- tetragonal W2GdNaO8 (I-4, tetragonal): r2SCAN meta-GGA magnetic moment 7.00 μB/formula unit